Within DFT-HSE06, rhombohedral As₂Ga₄NP (space group R3m) is found to have a volume of the unit cell (hexagonal axes) of 462.5 Å³, a number of formula units Z of 3 and a volume per atom of 19.27 Å³.

orthorhombic B₂NP (space group Pmn2₁) was studied in PET-OMAD-S (machine-learned potential), where its volume of the unit cell equals 68.14 Å³ and its number of formula units Z equals 2.

monoclinic InSbSeTe₂ (space group C2/m) was studied in r²SCAN+rVV10, where its volume of the unit cell equals 609.2 Å³ and its number of formula units Z equals 4.

Within r²SCAN+rVV10, orthorhombic F₄S₃Zn₅ (space group P2₁2₁2) is found to have a volume of the unit cell of 725.8 Å³ and a number of atoms in the cell of 48.

rhombohedral Ge₉Si (space group R3m) was studied in DFT-r2SCAN, where its volume of the unit cell (hexagonal axes) equals 675.6 Å³ and its number of atoms in the cell equals 30.

rhombohedral Mg₄N₆Ti₃ (space group R3̄m) was studied in DFT-r2SCAN, where its volume of the unit cell (hexagonal axes) equals 413.8 Å³ and its number of formula units Z equals 3.

Within SevenNet-0 (machine-learned potential), Nb2C (space group P-3m1) is found to have a volume of the unit cell of 42.97 Å³ and a number of formula units Z of 1.

Within DFT-r2SCAN, monoclinic BiLaRb₂S₃Te (space group Pm) is found to have a volume of the unit cell (8 atoms) of 260.7 Å³.

Within DFT-r2SCAN, trigonal BiBrO₂Pb (space group P3m1) is found to have a volume of the unit cell (5 atoms) of 107.4 Å³.

Within DFT-PBEsol, monoclinic AlAs₃GaIn₂P (space group Cm) is found to have a volume of the unit cell of 394.0 Å³ and a number of formula units Z of 2.

AlAs was studied in PET-MAD-S 1.6+D3(BJ) (machine-learned potential), where its volume of the unit cell equals 180.7 Å³, its number of formula units Z equals 4 and its volume per atom equals 22.58 Å³.

hexagonal HoMnO₃ (space group P6₃cm) was studied in DFT-PBE, where its volume of the unit cell (30 atoms) equals 372.6 Å³.

Within DFT-r2SCAN, trigonal CrEuO₆Te (space group P3̄1c) is found to have a volume of the unit cell of 230.4 Å³, a number of formula units Z of 2 and a volume per atom of 12.80 Å³.

rhombohedral NaScTe₂ (space group R3m) was studied in DFT-PBEsol, where its volume of the unit cell (hexagonal axes) equals 374.0 Å³, its number of atoms in the cell equals 12 and its volume per atom equals 31.16 Å³.

Within r²SCAN+rVV10, monoclinic C₃H₃BrN₂O₃ (space group P2₁/m) is found to have a volume of the unit cell (24 atoms) of 274.1 Å³.

Within r²SCAN+rVV10, triclinic H₂KS₃ (space group P1) is found to have a volume of the unit cell (Z = 2) of 259.4 Å³ and a volume per atom of 21.62 Å³.

monoclinic FePt₃ (space group C2/m) was studied in EAM (force field) (remark: not the ground state), where its volume of the unit cell (Z = 2) equals 110.9 Å³.

Within optB86b-vdW, monoclinic PSbSnZn (space group Cc) is found to have a volume of the unit cell of 430.2 Å³, a number of formula units Z of 4 and a volume per atom of 26.89 Å³.

rhombohedral Nb₃Sn₂V₃ (space group R32) was studied in WC, where its volume of the unit cell (hexagonal axes, Z = 3) equals 402.7 Å³ and its volume per atom equals 16.78 Å³.

Within r²SCAN+rVV10, monoclinic Ag₅As₄Cs₅Zn (space group P2₁/m) is found to have a volume of the unit cell of 1032 Å³, a number of atoms in the cell of 30 and a volume per atom of 34.41 Å³.

tetragonal Pb₅SSe₄ (space group I4/mmm) was studied in BEEF-vdW, where its volume of the unit cell equals 605.7 Å³ and its number of formula units Z equals 2.

orthorhombic K₂Mg₃Te₄ (space group C222) was studied in r²SCAN+rVV10, where its volume of the unit cell (Z = 2) equals 611.5 Å³.

Within PBEsol+SOC, ThO2 (space group Fm-3m) is found to have a volume of the unit cell (12 atoms) of 171.8 Å³.

Within DFT (LDA), trigonal Al₃As₂Sb (space group P3m1) is found to have a volume of the unit cell of 145.8 Å³ and a number of formula units Z of 1.